F10PbTe2 in #115 by r2SCAN+rVV10 => volume of the conventional unit cell (Z = 1) 204.4 Å³
Cd4BeTe5 in I-4 by r2SCAN+rVV10 => volume of the conventional unit cell 634.8 Å³, number of formula units Z 2
Zr3NbN4 (zirconium niobium nitride) in #221 by SevenNet-l3i5 (machine-learned potential) => volume of the conventional unit cell (Z = 1) 95.64 Å³
intermetallic HoPt3 in #221 by vdW-DF2 => volume of the conventional unit cell 76.76 Å³, number of formula units Z 1
KHf2PbS6 in C2/c by PBEsol => volume of the conventional unit cell 986.5 Å³, number of formula units Z 4, volume per atom 24.66 Å³
C2SiTi in #160 by PBEsol => volume of the conventional unit cell (hexagonal axes, Z = 3) 139.6 Å³
intermetallic LiAg3 in #139 by SevenNet-0 (machine-learned potential) => volume of the conventional unit cell (Z = 2) 138.5 Å³
AuO (gold oxide) in #131 by r²SCAN => volume of the conventional unit cell 60.40 Å³, number of formula units Z 2
OsReBr6 (osmium rhenium bromide) in #162 by r²SCAN => volume of the conventional unit cell 237.6 Å³, number of formula units Z 1
A15 Nb3Sb by PBE => volume of the conventional unit cell 147.6 Å³, number of formula units Z 2
intermetallic BaCa4Cd in #123 by r2SCAN+D3(BJ)+SOC => volume of the conventional unit cell (6 atoms) 240.4 Å³
CHf2N3Nb2 in #47 by PET-MAD-S 1.6 (machine-learned potential) => volume of the conventional unit cell (8 atoms) 91.38 Å³
intermetallic Li5AuCu4 in #65 by PET-OMat-S (machine-learned potential) => volume of the conventional unit cell (Z = 2) 269.7 Å³, volume per atom 13.49 Å³
MnCo2TiF10 (manganese cobalt titanium fluoride) in #14 by PBE+U => volume of the conventional unit cell 398.4 Å³, number of formula units Z 2, volume per atom 14.23 Å³
wurtzite AsIn by GFN1-xTB (tight binding) => volume of the conventional unit cell (4 atoms) 112.4 Å³
GeO2Sc2 in #139 by MACE-MPA-0 (machine-learned potential) => volume of the conventional unit cell 160.1 Å³, number of atoms in the cell 10